Calculated properties

## CdZn4Se5 (space group I-4m2), Li on Zn's site, site 4e at 0 0 0.39, in the growth that favours it most
r2SCAN with HSE06 band edges results
energy of defect formation with the Fermi level at the gap centre: 0.06 eV

## orthorhombic O₁₂P₂WZr₂, interstitial H atom, growth conditions giving the lowest defect formation energy
r2SCAN with HSE06 band edges results
energy of defect formation with the Fermi level at the gap centre: 0.41 eV